DFT results

We ran the study of a defect in HSE06 (with r2SCAN+rVV10's lattice and size correction) on Cl at the S position (Cl_S) in monoclinic P₄O₃S₆ (P2₁/m) and found that its defect acceptor charge transition level (CTL) relative to EV from the HSE06 hybrid functional is 2.60 eV, its min(ET − EV, EC − ET) for the deepest defect level in HSE06 is 1.59 eV and its EC − ED of the dopant (HSE06) is 2.66 eV.